Calculated properties

| crystal | symmetry | theory | high-frequency dielectric constant (HSE06) |
|---|---|---|---|
| MgSb₂Te₄ | R3̄m | HSE06, on the structure from r2SCAN+rVV10 | 16.90 |